Computed values

| Formula | Symmetry | Functional | Result |
|---|---|---|---|
| Sr2Ag4AlPbGe2 | C2 | HSE | volume of the unit cell 464.3 Å³; number of formula units Z 2 |
| KNaFeAlO₄ | P4₁ | r²SCAN+U | unit-cell volume 455.4 Å³; number of formula units Z 4; volume per atom 14.23 Å³ |